Computed values

C15 PrNi₂ was studied in DFT-r2SCAN, where its unit cell volume (Z = 8) equals 386.4 Å³.

Ca₂Al₃C₄ (C2/m) was studied in DFT-r2SCAN, where its unit cell volume equals 478.8 Å³ and its number of atoms in the cell equals 36.

Within r2SCAN+rVV10, CaIn2As2 (R-3m) is found to have a unit-cell volume (hexagonal axes) of 397.5 Å³ and a number of formula units Z of 3.

Sn₂CdZnO₄ (P4/mmm) was studied in DFT-r2SCAN, where its volume of the conventional unit cell equals 111.9 Å³ and its number of atoms in the cell equals 8.